Lu2Zr2O7 pyrochlore
functional: DFT (PBEsol)
unit-cell volume (Z = 8): 1112 Å³

Hf2MoAu [P4/mmm, no. 123]
functional: PET-OMat-S (machine-learned potential)
unit cell volume (Z = 1): 75.76 Å³

B5P3Sb2 [R3m, no. 160]
functional: DFT (PBEsol)
volume of the unit cell (hexagonal axes, Z = 3): 420.8 Å³

Mg5Rh6Te [Cmmm, no. 65]
functional: r2SCAN meta-GGA
volume of the unit cell: 359.5 Å³
number of formula units Z: 2